Within r2SCAN + SOC, n-type carriers in Zr3SnO8 (space group P-43m) is found to have a S (300 K, doping 1e+18 cm⁻³) of -637 μV/K, a S (300 K, doping 1e+19 cm⁻³) of -439 μV/K, a S (300 K, doping 1e+20 cm⁻³) of -250 μV/K and a S (300 K, doping 1e+21 cm⁻³) of -122 μV/K.